[HSE06] N₄Sr₂TiZr (P4mm): cell volume V = 125.0 Å³, number of formula units Z = 1, volume per atom = 15.62 Å³
[r²SCAN+U+rVV10] Rb3CaMn2Cl9 (P-3m1): conventional cell volume = 404.5 Å³, number of formula units Z = 1
[r2SCAN] AlNbTa₆ (R3̄m): volume of the conventional unit cell (hexagonal axes, 24 atoms) = 425.3 Å³, volume per atom = 17.72 Å³
[LDA] AlAs₆Ga₆Sb (Cm): cell volume V (28 atoms) = 652.1 Å³
[PBEsol] TaNbS2F4 (P4/mmm): unit cell volume = 153.3 Å³, number of formula units Z = 1, volume per atom = 19.17 Å³
[HSE06] CaSe₄Zn₃ (I4̄2m): unit-cell volume (Z = 2) = 414.4 Å³
[BEEF-vdW] C₂Lu₄SbSn (P6̄m2): unit cell volume (Z = 1) = 166.5 Å³
[PET-MAD-S 1.6 (machine-learned potential)] GaIn₃Rh₄Zr₄ (Imm2): unit cell volume (24 atoms) = 441.5 Å³
[r2SCAN] Ni₂Rh₂Zn (I4/mmm): unit cell volume (10 atoms) = 125.1 Å³, volume per atom = 12.51 Å³
[r2SCAN] BaCuGaZn₂ (Imm2): volume of the unit cell (Z = 2) = 212.4 Å³
[PBEsol] HfPd₂Si₂ (I4/mmm): unit cell volume (Z = 2) = 153.8 Å³
[vdW-DF-C09] rhombohedral AlBiO₃ (R3c): unit cell volume (hexagonal axes) = 329.9 Å³, number of formula units Z = 6, volume per atom = 11.00 Å³